Calculated properties

We ran r2SCAN+rVV10 on NaLi2Bi in Fm-3m and found that its cell volume V is 332.3 Å³ and its number of formula units Z is 4.
We ran r²SCAN on CrPd8 in I4/mmm, No. 139 (remark: not the ground state) and found that its cell volume V is 266.6 Å³ and its number of atoms in the cell is 18.
We ran r²SCAN on BaRh2GeP in I4mm, No. 107 and found that its cell volume is 208.5 Å³ and its number of formula units Z is 2.
We ran r²SCAN on La2MgZrO6 in C2/m, No. 12 and found that its unit-cell volume (20 atoms) is 264.6 Å³.
When wurtzite cadmium selenide is calculated with revTPSS, the volume of the conventional unit cell is 115.9 Å³ and the number of atoms in the cell is 4.
We ran HSE06 on Sc2PN in P4/mmm, No. 123 and found that its volume of the conventional unit cell is 60.60 Å³, its number of atoms in the cell is 4 and its volume per atom is 15.15 Å³.
We ran r²SCAN on TlCrF3 in Pm-3m, No. 221 and found that its unit cell volume is 73.55 Å³ and its number of atoms in the cell is 5.
When B2 iron rhodium in Pm-3m, No. 221 is calculated with r²SCAN, the cell volume (2 atoms) is 26.80 Å³.
When iron selenide (FeSe) in P4/nmm, No. 129 is calculated with rev-vdW-DF2 (remark: doubtful), the unit cell volume is 72.71 Å³, the number of atoms in the cell is 4 and the volume per atom is 18.18 Å³.
When Sc2InC in R3m, No. 160 is calculated with PET-OMAD-S (machine-learned potential), the cell volume V (hexagonal axes) is 216.3 Å³ and the number of formula units Z is 3.
When Gd2PtAl6Ge4 in R-3m, No. 166 is calculated with r²SCAN, the volume of the unit cell (hexagonal axes) is 784.7 Å³ and the number of atoms in the cell is 39.
We ran rigid-ion Morse (force field) on Al2Ge2O7 in C2/c and found that its conventional cell volume is 500.1 Å³ and its number of formula units Z is 4.
We ran r²SCAN on FeNi6Pt in P-6m2 and found that its cell volume (8 atoms) is 91.20 Å³.
We ran LC-ωPBE on BaSrBiSbO6 in R3, No. 146 and found that its volume of the conventional unit cell (hexagonal axes) is 451.0 Å³ and its number of atoms in the cell is 30.
When NbNiPt2 in Pmmn is calculated with r²SCAN, the volume of the unit cell (8 atoms) is 116.2 Å³ and the volume per atom is 14.52 Å³.
When MgLa3N in Pmmm, No. 47 is calculated with PBEsol, the unit cell volume (5 atoms) is 134.0 Å³ and the volume per atom is 26.81 Å³.
We ran PBEsol on ZrNi6Pt2 in Immm, No. 71 and found that its unit-cell volume is 224.1 Å³, its number of formula units Z is 2 and its volume per atom is 12.45 Å³.
We ran r²SCAN on NiAs-type AlAs in P63/mmc and found that its unit cell volume (4 atoms) is 72.24 Å³ and its volume per atom is 18.06 Å³.
We ran r2SCAN-L on trinickel silicide (Ni3Si) in I4/mmm, No. 139 and found that its unit cell volume is 84.91 Å³ and its number of formula units Z is 2.
We ran r²SCAN on LiGd2MoO6 in P-1 and found that its volume of the conventional unit cell (20 atoms) is 251.8 Å³ and its volume per atom is 12.59 Å³.
When AgCuI2 in P3m1 is calculated with PBEsol, the unit cell volume (4 atoms) is 119.8 Å³.
We ran r²SCAN on EuHfP2 in R-3m, No. 166 and found that its volume of the conventional unit cell (hexagonal axes, 12 atoms) is 256.2 Å³.
We ran PBEsol on ordered PdIn0.5Al0.5 in P4/mmm, No. 123 and found that its unit cell volume is 62.46 Å³ and its number of atoms in the cell is 4.
We ran r2SCAN+rVV10 on Eu2H3I in P-3m1, No. 164 and found that its unit-cell volume is 108.2 Å³ and its number of formula units Z is 1.
We ran r2SCAN+rVV10 on Ca4Al2Si2O11 in C2, No. 5 and found that its cell volume is 405.5 Å³ and its number of formula units Z is 2.
We ran r²SCAN on cubic magnesium hexafluorozirconate and found that its conventional cell volume is 508.2 Å³, its number of atoms in the cell is 32 and its volume per atom is 15.88 Å³.
When ilmenite-type manganese titanate is calculated with rigid-ion Morse (force field), the unit cell volume (hexagonal axes) is 336.5 Å³ and the number of atoms in the cell is 30.
When CaCu5-type YCu5 is calculated with LDA, the unit cell volume is 82.12 Å³ and the number of atoms in the cell is 6.
We ran r²SCAN on Ca2Al3O5(OH)3 in Cmce and found that its conventional cell volume is 1404 Å³ and its number of atoms in the cell is 128.
When beta-quartz germanium dioxide is calculated with rigid-ion Morse (force field), the unit cell volume is 153.8 Å³ and the number of formula units Z is 3.
We ran r2SCAN+D3(BJ)-ATM on Al3P2As in Imm2, No. 44 and found that its unit-cell volume (Z = 2) is 252.9 Å³.
We ran r²SCAN on GdAg7TiV7O8F32 in P1, No. 1 and found that its unit cell volume is 724.6 Å³ and its number of formula units Z is 1.